When tetragonal zirconium monosulfide (ZrS) [P4/nmm, #129] is calculated with DFT (r2SCAN), the constant-volume heat capacity (Cv, 50 K) is 11.8 J/(mol K), the constant-volume heat capacity (Cv, 100 K) is 27.2 J/(mol K), the constant-volume heat capacity (Cv, 200 K) is 41.4 J/(mol K), the constant-volume heat capacity (Cv, 298 K) is 45.6 J/(mol K), the constant-volume heat capacity (Cv, 600 K) is 48.8 J/(mol K) and the constant-volume heat capacity (Cv, 1000 K) is 49.4 J/(mol K).
We ran DFT (r2SCAN) on stannite Cu2CoSiS4 and found that its constant-volume heat capacity (Cv, 50 K) is 42.4 J/(mol K), its constant-volume heat capacity (Cv, 100 K) is 92.8 J/(mol K), its constant-volume heat capacity (Cv, 200 K) is 152.0 J/(mol K), its constant-volume heat capacity (Cv, 298 K) is 174.4 J/(mol K), its constant-volume heat capacity (Cv, 600 K) is 192.8 J/(mol K) and its constant-volume heat capacity (Cv, 1000 K) is 196.8 J/(mol K).